First-principles data

| Compound | Space group | System | Theory | Theoretical band gap [eV] |
|---|---|---|---|---|
| C7H3ClN2O2 | P-1 | - | evGW0@r2SCAN | 6.22 |
| Hf2Nb3WN6 | Amm2 | - | r²SCAN | 0.00 |
| SiS2 | - | isolated sheet, 180°-twisted bilayer with S directly above non-interfacial S | HSE12s | 2.23 |
| Hf6AlInP2 | Amm2 | - | HSEsol | 0.00 |
| antifluorite K2Po | - | - | HSE06 | 2.36 |
| KNp2Te6 | Immm | under biaxial strain of +3% in the (001) plane | r2SCAN+SOC | 0.00 |
| Sr12RhAu6 | R-3 | - | r²SCAN | 0.00 |
| Li2YbNb2O7 | Imm2 | - | HSE06 | 0.40 |
| Ni5CoBr12 | C2/m | - | HSE06 | 3.38 |
| KLiCu2Br4 | I222 | -0.5% uniaxial strain along [010] | HSE06 | 3.43 |
| SrBiO3 | R3 | - | DSH | 4.20 |
| KNaCuSi4O10 | P-1 | - | HSE06 | 4.51 |